Within r2SCAN meta-GGA, NiBaSi<sub>3</sub> in I4mm is found to have an interband ε2 (3 eV) of 18 and an interband ε2 (5 eV) of 10. Sc<sub>2</sub>Ba<sub>2</sub>Ge<sub>2</sub>O in I4/mmm was studied in r2SCAN+rVV10, where its interband ε2 (3 eV) equals 9.9 and its interband ε2 (5 eV) equals 6.7. Ni<sub>7</sub>Ge<sub>4</sub> in Imm2 was studied in r2SCAN meta-GGA, where its interband ε2 (3 eV) equals 9.2 and its interband ε2 (5 eV) equals 13. Within r2SCAN meta-GGA, Pt<sub>3</sub>MgSr<sub>2</sub>As<sub>4</sub> in P-4m2 is found to have an interband ε2 (0.5 eV) of 50, an interband ε2 (0.75 eV) of 26, an interband ε2 (1 eV) of 31, an interband ε2 (1.25 eV) of 23, an interband ε2 (1.5 eV) of 16 and an interband ε2 (2 eV) of 6.8. Ga<sub>8</sub>Au<sub>3</sub>Sr<sub>3</sub> in C2/m was studied in r2SCAN meta-GGA, where its interband ε2 (0.5 eV) equals 94, its interband ε2 (0.75 eV) equals 69, its interband ε2 (1 eV) equals 49, its interband ε2 (1.25 eV) equals 41, its interband ε2 (1.5 eV) equals 33 and its interband ε2 (2 eV) equals 21. ZrPd3Au3 in P63/m was studied in r2SCAN meta-GGA, where its interband ε2 (3 eV) equals 16 and its interband ε2 (5 eV) equals 8.2. SnAuSe<sub>4</sub> in C2/m was studied in r2SCAN+rVV10, where its interband ε2 (3 eV) equals 8.1 and its interband ε2 (5 eV) equals 9.2. Within r2SCAN meta-GGA, Zr2BiP in P63/mmc is found to have an interband ε2 (0.5 eV) of 55, an interband ε2 (0.75 eV) of 44, an interband ε2 (1 eV) of 33, an interband ε2 (1.25 eV) of 27, an interband ε2 (1.5 eV) of 21 and an interband ε2 (2 eV) of 18. Within r2SCAN meta-GGA, SnNiDy in Pnma is found to have an interband ε2 (3 eV) of 12 and an interband ε2 (5 eV) of 9.1. Sr2AgAuP2 in P-6m2 was studied in r2SCAN meta-GGA, where its interband ε2 (0.5 eV) equals 8.7, its interband ε2 (0.75 eV) equals 4.9, its interband ε2 (1 eV) equals 4.0, its interband ε2 (1.25 eV) equals 3.5, its interband ε2 (1.5 eV) equals 3.6 and its interband ε2 (2 eV) equals 4.5. PdSrGeN in P4/nmm was studied in r2SCAN meta-GGA, where its interband ε2 (3 eV) equals 6.8 and its interband ε2 (5 eV) equals 7.2. Within r2SCAN meta-GGA, AlV<sub>2</sub>Ti in F-43m is found to have an interband ε2 (0.5 eV) of 17, an interband ε2 (0.75 eV) of 16, an interband ε2 (1 eV) of 24, an interband ε2 (1.25 eV) of 41, an interband ε2 (1.5 eV) of 32 and an interband ε2 (2 eV) of 20.